{"formula": "CrMo2Pd8", "sg": "C2/m", "xc": "DFT (r2SCAN)", "states at the Fermi level per eV per atom of its element (Mo 4d)": 1.29, "states at the Fermi level per eV per atom of its element (Cr 3d)": 0.88, "states at the Fermi level per eV per atom of its element (Pd 4d)": 0.49}
{"formula": "HSTa", "sg": "P-3m1", "xc": "r²SCAN+rVV10", "mean Bader charge (Ta) [e]": 1.44, "mean Bader charge (H) [e]": -0.59, "mean Bader charge (S) [e]": -0.85}
{"formula": "CaLa4Ru2", "sg": "P21/m", "xc": "DFT (r2SCAN)", "nearest neighbours (La–Ru) [Å]": 2.46, "nearest neighbours (Ca–Ru) [Å]": 3.10}
{"formula": "Br3LiSn", "sg": "R3c", "xc": "r²SCAN+rVV10", "volume [Å³/atom]": 29}
{"formula": "SSi2Te3", "sg": "Cm", "xc": "rVV10", "volume [Å³/atom]": 33}
{"formula": "Ga4Sc2Zr", "sg": "Immm", "xc": "DFT (r2SCAN)", "mean field temperature [K]": 137, "Curie Weiss temperature [K]": 134, "magnon bandwidth [meV]": 263}
{"formula": "MoNb8Ti2", "sg": "C2/m", "xc": "DFT (r2SCAN)", "elastic constant (C11) [GPa]": 223, "elastic constant (C12) [GPa]": 145, "elastic constant (C13) [GPa]": 130, "elastic constant (C22) [GPa]": 227, "elastic constant (C23) [GPa]": 139, "elastic constant (C33) [GPa]": 237}
{"formula": "NaLuCo4O8", "sg": "F-43m", "xc": "PBEsol+U", "calculated smallest direct gap [eV]": 1.853}
{"formula": "BKO2", "sg": "R-3c", "xc": "r²SCAN0", "calculated least direct gap [eV]": 7.01}
{"formula": "Ga2N3Sc", "sg": "Cmc21", "xc": "DFT (PBEsol)", "calculated band gap [eV]": 2.4}
{"formula": "double perovskite Ba2O6TaY", "sg": "Fm-3m", "case": "free carriers (electrons)", "xc": "HSE06 + SOC", "highest power factor over relaxation time (with a coefficient of at least 100 microvolt per K, 300 K) [×10¹⁰ W/(m K² s)]": 15}
{"formula": "alpha-Sr", "xc": "optB86b-vdW", "isotropic shear modulus [GPa]": 7.20, "isotropic Young's modulus [GPa]": 18.1, "isotropic Poisson's ratio": 0.260, "elastic constant C11 [GPa]": 15.3, "elastic constant C12 [GPa]": 11.2, "elastic constant C13 [GPa]": 11.2, "expt.": "shear modulus = 6.08 GPa, Young's modulus = 15.7 GPa (α (A1), 298 K), Poisson's ratio = 0.28 (fcc, polycrystal), C11 = 14.7 GPa (single crystal, 298 K), C12 = 9.9 GPa (single crystal, 298 K)"}